First-principles data

When Sc<sub>3</sub>BN<sub>4</sub> (Imm2) is calculated with HSE06, the unit-cell volume is 197.0 Å³ and the number of formula units Z is 2.
We ran r²SCAN on YZr<sub>4</sub>N<sub>6</sub> (C2/m) and found that its unit-cell volume is 295.0 Å³ and its number of atoms in the cell is 22.
We ran MACE-MPA-0 (machine-learned potential) on MgSnZn<sub>4</sub>O<sub>6</sub> (P3m1) and found that its unit cell volume is 159.7 Å³ and its number of formula units Z is 1.
We ran r²SCAN on alpha-WO<sub>3</sub> (P4/ncc) and found that its unit cell volume is 216.5 Å³ and its number of atoms in the cell is 16.